Crystal  Method  Remark  Result
Fm-3m MgS(100) on F-43m ZnS(100), fit 2  r2SCAN+rVV10 with HSE06 band edges  -  valence offset (film less substrate) -0.413 eV; conduction offset (film less substrate) 0.0172 eV
monoclinic ZrO2 (11-1)/monoclinic HfO2 (11-1) stack  r2SCAN+rVV10 with HSE06 band edges  -  valence offset (film less substrate) -0.20 eV; conduction offset (film less substrate) -0.66 eV
cubic BAs (110)/cubic BaSnO3 (110) stack  r2SCAN+rVV10 with HSE06 band edges  -  valence offset (film less substrate) 2.73 eV; conduction offset (film less substrate) 1.90 eV
TiSi2-type RuAl2 (001)/trigonal SrMg2As2 (10-11) stack  r2SCAN+rVV10 with HSE06 band edges  -  valence offset (film less substrate) 1.78 eV; conduction offset (film less substrate) 0.51 eV
tetragonal AlInAs2 (001) [zincblende (100)]/cubic InP (100) stack, coincidence cell 2  HSE06  not checked against measurements  valence offset (film less substrate) 0.22 eV; conduction offset (film less substrate) 0.24 eV
α-Li3N (11-20)/orthorhombic RuSb2 (010) stack  r2SCAN+rVV10 with HSE06 band edges  -  valence offset (film less substrate) -0.459 eV; conduction offset (film less substrate) 1.03 eV
cubic CaF2 (110)/monoclinic In6S7 (101) stack  r2SCAN+rVV10 with HSE06 band edges  -  valence offset (film less substrate) -4.97 eV; conduction offset (film less substrate) 3.82 eV
orthorhombic CaBr2 (110)/cubic Si (110) stack  r2SCAN+rVV10 with HSE06 band edges  -  valence offset (film less substrate) -2.39 eV; conduction offset (film less substrate) 2.38 eV
SiC (110) (F-43m)/cubic CoCr2O4 (110) stack  r2SCAN+rVV10 with HSE06 band edges  -  valence offset (film less substrate) 1.20 eV; conduction offset (film less substrate) -0.43 eV
R-3m Sr2NI(0001) on C2/m Al2O3(100)  r2SCAN+rVV10 with HSE06 band edges  -  valence offset (film less substrate) 1.78 eV; conduction offset (film less substrate) -2.06 eV
rock-salt MgO (100)/rhombohedral RbLuSe2 (0001) stack  r2SCAN+rVV10 with HSE06 band edges  -  valence offset (film less substrate) -4.40 eV; conduction offset (film less substrate) -0.37 eV
rhombohedral CuGaO2 (11-20)/orthorhombic TcP3 (100) stack  r2SCAN+rVV10 with HSE06 band edges  -  valence offset (film less substrate) -0.0713 eV; conduction offset (film less substrate) 1.42 eV
tetragonal Ga2AsP (100) [zincblende (110)]/tetragonal Bi2O2Te (103) stack  r2SCAN+rVV10 with HSE06 band edges  -  valence offset (film less substrate) -0.184 eV; conduction offset (film less substrate) 1.37 eV
tetragonal HgCdTe2 (001) [zincblende (100)]/cubic Li3Sb (100) stack  r2SCAN+rVV10 with HSE06 band edges  -  valence offset (film less substrate) -0.93 eV; conduction offset (film less substrate) -1.53 eV
Pnma BiF3(100) on C2/c SrGeO3(10-1)  r2SCAN+rVV10 with HSE06 band edges  -  valence offset (film less substrate) -0.55 eV
cubic GaN (110)/monoclinic As2Se3 (010) stack  r2SCAN+rVV10 with HSE06 band edges  -  valence offset (film less substrate) -1.26 eV; conduction offset (film less substrate) -0.22 eV